r2SCAN + spin-orbit coupling run on Cu2ZnSnS4 (I-42m), holes (remark: The undoped crystal's own electrons and holes change the coefficient by 10 μV/K or more up to 10¹⁹ per cm³ at 600 K and up to 10²⁰ at 900 K, and the second set's often at heavier doping and lower temperature too. Those values, of which some even have their sign reversed, hang on the gap, and on giving electrons and holes the same relaxation time. r2SCAN usually makes a gap too narrow. HSE06 gives these bands a gap of 1.16 eV) finished: thermopower at 600 K for a doping level of 1e+18 cm⁻³ = -47 uV/K, thermopower at 600 K for a doping level of 1e+19 cm⁻³ = 426 uV/K, thermopower at 600 K for a doping level of 1e+20 cm⁻³ = 288 uV/K, thermopower at 600 K for a doping level of 1e+21 cm⁻³ = 130 uV/K
r2SCAN + spin-orbit coupling run on Ga₂GeO₅ (Pnnm), hole carriers (remark: The holes are so heavy that they may hop rather than move in bands, which the calculation assumes) finished: thermopower at 600 K for a doping level of 1e+18 cm⁻³ = 792 uV/K, thermopower at 600 K for a doping level of 1e+19 cm⁻³ = 594 uV/K, thermopower at 600 K for a doping level of 1e+20 cm⁻³ = 396 uV/K, thermopower at 600 K for a doping level of 1e+21 cm⁻³ = 202 uV/K
r2SCAN + spin-orbit coupling run on Rh2Se3 (Pbcn), electrons (remark: The undoped crystal's own electrons and holes change the coefficient by 10 μV/K or more up to 10²⁰ per cm³ at 300 K, up to 10²¹ at 600 K and up to 10²¹ at 900 K, and the second set's often at heavier doping and lower temperature too. Those values hang on the overlap, and on giving electrons and holes the same relaxation time. r2SCAN can close a real gap. HSE06 gives these bands a gap of 0.20 eV) finished: thermopower at 600 K for a doping level of 1e+18 cm⁻³ = -8 uV/K, thermopower at 600 K for a doping level of 1e+19 cm⁻³ = -10 uV/K, thermopower at 600 K for a doping level of 1e+20 cm⁻³ = -31 uV/K, thermopower at 600 K for a doping level of 1e+21 cm⁻³ = -98 uV/K
r2SCAN + spin-orbit coupling run on BaAl₂O₄ (barium aluminum oxide) (Ama2), conduction-band electrons finished: thermopower at 600 K for a doping level of 1e+18 cm⁻³ = -486 uV/K, thermopower at 600 K for a doping level of 1e+19 cm⁻³ = -291 uV/K, thermopower at 600 K for a doping level of 1e+20 cm⁻³ = -119 uV/K
HSE06 + spin-orbit coupling run on cryolite-type YK₃F₆ (P2₁/c), hole carriers (remark: The holes are so heavy that they may hop rather than move in bands, which the calculation assumes) finished: thermopower at 600 K for a doping level of 1e+18 cm⁻³ = 865 uV/K, thermopower at 600 K for a doping level of 1e+19 cm⁻³ = 666 uV/K, thermopower at 600 K for a doping level of 1e+20 cm⁻³ = 468 uV/K, thermopower at 600 K for a doping level of 1e+21 cm⁻³ = 270 uV/K
r2SCAN + spin-orbit coupling run on HgTlAsS₃ (Cmce), conduction-band electrons finished: thermopower at 600 K for a doping level of 1e+18 cm⁻³ = -529 uV/K, thermopower at 600 K for a doping level of 1e+19 cm⁻³ = -333 uV/K, thermopower at 600 K for a doping level of 1e+20 cm⁻³ = -161 uV/K
HSE06 + spin-orbit coupling run on orthorhombic Ta₂ZnO₆, conduction-band electrons finished: thermopower at 600 K for a doping level of 1e+18 cm⁻³ = -694 uV/K, thermopower at 600 K for a doping level of 1e+19 cm⁻³ = -496 uV/K, thermopower at 600 K for a doping level of 1e+20 cm⁻³ = -300 uV/K, thermopower at 600 K for a doping level of 1e+21 cm⁻³ = -126 uV/K
r2SCAN + spin-orbit coupling run on Ca₄Cu₃Zn₂P₅ (calcium copper zinc phosphide) (P6₃/mmc), hole carriers (remark: The undoped crystal's own electrons and holes change the coefficient by 10 μV/K or more up to 10¹⁹ per cm³ at 300 K, up to 10¹⁹ at 600 K and up to 10²⁰ at 900 K, and the second set's often at heavier doping and lower temperature too. Those values hang on the gap, and on giving electrons and holes the same relaxation time. r2SCAN usually makes a gap too narrow. HSE06 gives these bands a gap of 0.59 eV) finished: thermopower at 600 K for a doping level of 1e+18 cm⁻³ = 69 uV/K, thermopower at 600 K for a doping level of 1e+19 cm⁻³ = 90 uV/K, thermopower at 600 K for a doping level of 1e+20 cm⁻³ = 99 uV/K
HSE06 + spin-orbit coupling run on MgNa₄Si₂Se₆ (C2), hole carriers finished: thermopower at 600 K for a doping level of 1e+18 cm⁻³ = 728 uV/K, thermopower at 600 K for a doping level of 1e+19 cm⁻³ = 530 uV/K, thermopower at 600 K for a doping level of 1e+20 cm⁻³ = 333 uV/K, thermopower at 600 K for a doping level of 1e+21 cm⁻³ = 142 uV/K
HSE06 + spin-orbit coupling run on MoBaON₂ (C222₁), conduction-band electrons finished: thermopower at 600 K for a doping level of 1e+18 cm⁻³ = -597 uV/K, thermopower at 600 K for a doping level of 1e+19 cm⁻³ = -400 uV/K, thermopower at 600 K for a doping level of 1e+20 cm⁻³ = -209 uV/K, thermopower at 600 K for a doping level of 1e+21 cm⁻³ = -76 uV/K
r2SCAN + spin-orbit coupling run on Ba₂YScS₅ (barium yttrium scandium sulfide) (Cmc2₁), hole carriers finished: thermopower at 600 K for a doping level of 1e+18 cm⁻³ = 593 uV/K, thermopower at 600 K for a doping level of 1e+19 cm⁻³ = 396 uV/K, thermopower at 600 K for a doping level of 1e+20 cm⁻³ = 210 uV/K, thermopower at 600 K for a doping level of 1e+21 cm⁻³ = 80 uV/K
r2SCAN + spin-orbit coupling run on Ge₄As₂Te₇ (R-3m), hole carriers (remark: The undoped crystal's own electrons and holes change the coefficient by 10 μV/K or more up to 10¹⁸ per cm³ at 300 K, up to 10¹⁹ at 600 K and up to 10²⁰ at 900 K, and the second set's often at heavier doping and lower temperature too. Those values hang on the gap, and on giving electrons and holes the same relaxation time. r2SCAN can close a real gap) finished: thermopower at 600 K for a doping level of 1e+20 cm⁻³ = 163 uV/K, thermopower at 600 K for a doping level of 1e+21 cm⁻³ = 61 uV/K